With PET-OMAD-S (machine-learned potential), we obtain for L12 niobium trialuminide an average volume per atom of 15.5 Å³ per atom.

Calculations on Ge6Si5C3 (Cm) with r2SCAN yield an average volume per atom of 16.6 Å³ per atom.